Computed values

compound & space group & functional & remark & BTE-calculated a-axis lattice thermal conductivity κ$_L$ at T = 300 K at the HSE06 level [W m-1 K-1] & b-axis lattice thermal conductivity at 300 K (HSE06, phonon BTE) [W m-1 K-1] & c-axis lattice thermal conductivity at 300 K from the Boltzmann transport equation with HSE06 [W m-1 K-1] & mean lattice contribution to the thermal conductivity at 300 K with all elements monoisotopic (Boltzmann equation, HSE06) [W m-1 K-1] & κ$_L$ along the highest-κ$_L$ direction (BTE, HSE06, 300 K) [W m-1 K-1] \\
\hline
calcium vanadium oxide CaV$_2$O$_5$ & Pmmn & HSE06 hybrid DFT & without scattering by spins & 7.01 & 5.86 & 3.61 & 5.52 & 7.01 \\
copper chromium selenide CuCrSe$_2$ & R3m & HSE06 hybrid DFT & without scattering by spins & 2.42 & 2.42 & 1.64 & 2.17 & 2.42 \\